Calculated properties

O vacancy in Ba4Zr3TiO12 (I4mm) (site 2a at 0 0 -0.0) was studied in r2SCAN with HSE06 band edges (remark: further charges may be stable; By its imaginary polar vibration the perfect crystal would distort at 0 K, and these numbers are for the undistorted form), where its emission width at 300 K (hole capture at charge +1) equals 0.72 eV.

Within r2SCAN with HSE06 band edges, an oxygen substitutional on phosphorus in ordered In0.75Al0.25P (P-43m) is found to have a unpaired electrons (charge +1) of 0.00, a unpaired electrons (charge 0) of 1 and a unpaired electrons (charge -1) of 0.00.

Within r²SCAN, NiIrIn2 (P4/mmm) is found to have an electrons per atom (filled shells, In 5p) of 2.2 and a band centre from the Fermi level (filled shells, In 5p) of -4.53 eV.

Within HSE06 + SOC, holes in AgGa2AsSe2 (I-4m2) is found to have a highest power factor over relaxation time (300 K) of 8.1 ×10¹⁰ W/(m K² s), a highest power factor over relaxation time (600 K) of 26 ×10¹⁰ W/(m K² s) and a highest power factor over relaxation time (900 K) of 47 ×10¹⁰ W/(m K² s).

Within r²SCAN, Hf2FeCo (P4/mmm) is found to have a unscreened plasma energy of free electrons of 4.90 eV, a lowest plasmon of 18.67 eV, a sunlight absorbed by an opaque piece of 49 %, a daylight through a 10 nm film of 23 %, a width of hyperbolic range of 0.00 eV and a mean interband ε2 from 800 to 2500 nm of 15.

ordered Ta0.25Nb0.75Mo (Pmmm) (uniaxial strain ε = +1.6% along [010]) was studied in LDA, where its density of states within about 0.2 eV of the Fermi level equals 0.622 states/eV per atom.

Ag4Au5Zn (P2/m) (uniaxial strain ε = +1% along [100]) was studied in r2SCAN+SOC, where its density of states within about 0.2 eV of the Fermi level equals 0.267 states/eV per atom.

Within r2SCAN + SOC, holes in ZnAlBS4 (I-4) is found to have a Seebeck coefficient at 900 K (doping 1e+18 per cm³) of 821 μV/K, a Seebeck coefficient at 900 K (doping 1e+19 per cm³) of 623 μV/K, a Seebeck coefficient at 900 K (doping 1e+20 per cm³) of 425 μV/K and a Seebeck coefficient at 900 K (doping 1e+21 per cm³) of 230 μV/K.

Ca3MnNb3N8 (R-3m) was studied in r²SCAN, where its states at the Fermi level equals 0.17 per eV per atom.

SrYCuTe3 (Cmcm) was studied in r2SCAN and r2SCAN+rVV10, where its electronic permittivity equals 8.23, its ionic permittivity equals 8.04, its refractive index equals 2.87, its birefringence equals 0.174, its reflectance below the gap equals 0.233 and its electronic polarisability equals 29.7 Å³ per formula unit.

ordered Sn0.5Ge2.5C (R3m) (+1.5% biaxial strain parallel to (0001), zero out-of-plane strain) was studied in PBEsol, where its lowest optical phonon at the zone centre (negative if imaginary) equals 48.47 cm⁻¹.

Within PBEsol, AgMgBi (C2/m) is found to have a lowest optical phonon at the zone centre (negative if imaginary) of 33.49 cm⁻¹.

Y6Ru5In (Cmmm) was studied in r²SCAN, where its interband ε2 (3 eV) equals 13 and its interband ε2 (5 eV) equals 8.8.

K2DyBiS4 (P2/m) was studied in r2SCAN+rVV10, where its electron mass (along b) equals 0.23 m_e, its electron mass (at 6° from a) equals 0.55 m_e and its electron mass (at 6° from the normal to the ab plane) equals 3.0 m_e.

Within r²SCAN, NbMo8 (I4/mmm) is found to have a reflectance (450 nm) of 59 %, a reflectance (550 nm) of 58 %, a reflectance (633 nm) of 61 % and a reflectance (650 nm) of 62 %.

A manganese substitutional on molybdenum in beta-molybdenum disilicide (1 of 9 replaced) was studied in r²SCAN, where its lattice constant a equals 4.567 Å, its lattice constant c equals 6.554 Å, its mean distance from the doped site to its 10 nearest neighbours equals 2.569 Å and its change in volume per atom equals -1.096 %.